Simulation summary

Formula & Space group & Functional & Remark & Magnetic moment per formula unit [μB] \\
\hline
monoclinic FePdTe$_{4}$ & P2/m & hybrid DFT (HSE06) & other calculations of this phase find no net moment & 1.15 \\
tetragonal Ni$_{2}$GaGe$_{3}$ & P$\bar{4}$m2 & DFT (r2SCAN) & - & 0.00 \\
orthorhombic Ti$_{3}$Mo & Immm & DFT (PBEsol) & - & 0.00 \\
orthorhombic BaPbHf$_{2}$O$_{6}$ & Imm2 & hybrid DFT (HSE06) & - & 0.00 \\
monoclinic Ga$_{2}$B$_{4}$O$_{9}$ & C2/m & DFT (r2SCAN) & - & 0.00 \\
monoclinic Bi$_{2}$SnTe$_{5}$ & C2 & r2SCAN+rVV10 & - & 0.00 \\
rhombohedral La$_{2}$Ge$_{2}$Se & R$\bar{3}$m & r2SCAN+D4 & - & 0.00 \\
BGO (bismuth germanate) & - & hybrid DFT (HSE06) & - & 0.00 \\
hexagonal W$_{2}$OsN & P$\bar{6}$m2 & DFT (r2SCAN) & - & 0.00 \\
rhombohedral Ba$_{3}$Sr$_{13}$Al$_{8}$Ru$_{8}$O$_{48}$ & R3m & DFT (r2SCAN) & - & 0.00 \\
monoclinic Ba$_{2}$PbNpO$_{6}$ & C2/m & r2SCAN+U & - & 0.00 \\
Pr2O2Se & P-3m1 & DFT-LDA & other calculations of this phase find no net moment & 4.0 \\
monoclinic Co$_{5}$In$_{2}$Ni & Cm & SOGGA & another spin order may be lower & 8.31 \\
tetragonal Pb$_{2}$ZrRuO$_{6}$ & P4/mmm & DFT (r2SCAN) & another spin order may be lower & 2.15 \\
trigonal K$_{3}$CaMn$_{2}$Br$_{9}$ & P$\bar{3}$m1 & r2SCAN+U+rVV10 & - & 0.00 \\
monoclinic VP$_{2}$O$_{7}$ & P2$_{1}$/c & PBE+U & the magnetic order is undecided & 1.0 \\
rhombohedral YRh$_{4}$Ga$_{3}$ & R$\bar{3}$m & DFT (r2SCAN) & - & 0.00 \\
rhombohedral NaMg$_{2}$InSe$_{4}$ & R$\bar{3}$m & r2SCAN+rVV10 & - & 0.00 \\
monoclinic CaCoTeO$_{5}$ & C2/c & DFT (r2SCAN) & other calculations of this phase find no net moment & 3.00 \\
hexagonal MnZn$_{3}$ & P6$_{3}$/mmc & DFT (PBEsol) & - & 2.94 \\
orthorhombic Sr$_{6}$Cd$_{5}$ & Immm & DFT (r2SCAN) & - & 0.49 \\
orthorhombic TlRhO$_{3}$ & Pnma & DFT (r2SCAN) & - & 0.00 \\
monoclinic FeZnO$_{2}$ & C2/m & DFT (PBE) & not the ground state & 0.00 \\
orthorhombic AuIn & Pnma & DFT (r2SCAN) & - & 0.00 \\